Compound  Symmetry  Functional  Result
Ca1 Ni1 Sn2  Cmcm  r²SCAN  N_3d(EF) of Ca in states/(eV·Ca atom) 0.24; N_3d(EF) of Ni in states/(eV·Ni atom) 0.35; N_5s(EF) of Sn in states/(eV·Sn atom) 0.061; N_5p(EF) of Sn in states/(eV·Sn atom) 0.26
SrCo2Al9  I41/amd  r²SCAN  N_4d(EF) of Sr in states/(eV·Sr atom) 0.48; N_3d(EF) of Co in states/(eV·Co atom) 0.81; N_3p(EF) of Al in states/(eV·Al atom) 0.25
Au1 Nb3 Rh2  P4/mmm  r²SCAN  N_4d(EF) of Nb in states/(eV·Nb atom) 1.17; N_4d(EF) of Rh in states/(eV·Rh atom) 0.38; N_5d(EF) of Au in states/(eV·Au atom) 0.14
Cu2 La4 O1  I4/mmm  r²SCAN  N_5d(EF) of La in states/(eV·La atom) 1.16; N_4f(EF) of La in states/(eV·La atom) 0.089; N_3d(EF) of Cu in states/(eV·Cu atom) 0.14; N_2p(EF) of O in states/(eV·O atom) 0.040
Zr6ZnSn  Pm-3  r²SCAN  N_4d(EF) of Zr in states/(eV·Zr atom) 1.14; N_3d(EF) of Zn in states/(eV·Zn atom) 0.027; N_5s(EF) of Sn in states/(eV·Sn atom) 0.035; N_5p(EF) of Sn in states/(eV·Sn atom) 0.33
Cu3 Pd1 Y4  Pmm2  r²SCAN  N_4d(EF) of Y in states/(eV·Y atom) 0.98; N_4d(EF) of Pd in states/(eV·Pd atom) 0.088; N_3d(EF) of Cu in states/(eV·Cu atom) 0.066
Cs3 Pu2 Se6 Zr1  C2/m  r²SCAN+rVV10  N_6d(EF) of Pu in states/(eV·Pu atom) 0.22; N_5f(EF) of Pu in states/(eV·Pu atom) 1.97; N_4d(EF) of Zr in states/(eV·Zr atom) 1.24; N_4p(EF) of Se in states/(eV·Se atom) 0.041
Y4GeSe3  Cmmm  r²SCAN  N_4d(EF) of Y in states/(eV·Y atom) 0.55; N_4s(EF) of Ge in states/(eV·Ge atom) 0.003; N_4p(EF) of Ge in states/(eV·Ge atom) 0.10; N_4p(EF) of Se in states/(eV·Se atom) 0.066
Ce1 Li1 Si2  Pnma  r²SCAN  N_5d(EF) of Ce in states/(eV·Ce atom) 0.56; N_4f(EF) of Ce in states/(eV·Ce atom) 0.68; N_3p(EF) of Si in states/(eV·Si atom) 0.16
B4 Lu1 Nb1  P6/mmm  r²SCAN  N_5d(EF) of Lu in states/(eV·Lu atom) 0.19; N_4f(EF) of Lu in states/(eV·Lu atom) 0.007; N_4d(EF) of Nb in states/(eV·Nb atom) 0.46; N_2p(EF) of B in states/(eV·B atom) 0.061
SrPt4Bi  F-43m  r²SCAN  N_4d(EF) of Sr in states/(eV·Sr atom) 0.32; N_5d(EF) of Pt in states/(eV·Pt atom) 0.56; N_6s(EF) of Bi in states/(eV·Bi atom) 0.012; N_6p(EF) of Bi in states/(eV·Bi atom) 1.42
Ag1 C1 La2 Ni1  P4/mmm  r²SCAN  N_5d(EF) of La in states/(eV·La atom) 1.09; N_4f(EF) of La in states/(eV·La atom) 0.11; N_3d(EF) of Ni in states/(eV·Ni atom) 0.73; N_4d(EF) of Ag in states/(eV·Ag atom) 0.070; N_2p(EF) of C in states/(eV·C atom) 0.30
Au2 Mn1 Rh1  I-4m2  r²SCAN  N_3d(EF) of Mn in states/(eV·Mn atom) 0.28; N_4d(EF) of Rh in states/(eV·Rh atom) 1.09; N_5d(EF) of Au in states/(eV·Au atom) 0.15
Al3 Ni1 Sc2  P63/mmc  r²SCAN  N_3d(EF) of Sc in states/(eV·Sc atom) 1.14; N_3d(EF) of Ni in states/(eV·Ni atom) 0.66; N_3p(EF) of Al in states/(eV·Al atom) 0.22
Pd3Au2Bi  Cmmm  r²SCAN  N_4d(EF) of Pd in states/(eV·Pd atom) 0.31; N_5d(EF) of Au in states/(eV·Au atom) 0.11; N_6s(EF) of Bi in states/(eV·Bi atom) 0.063; N_6p(EF) of Bi in states/(eV·Bi atom) 0.57
La8 P3 S5  R-3m  r²SCAN+rVV10  N_5d(EF) of La in states/(eV·La atom) 0.49; N_4f(EF) of La in states/(eV·La atom) 0.093; N_3p(EF) of P in states/(eV·P atom) 0.059; N_3p(EF) of S in states/(eV·S atom) 0.047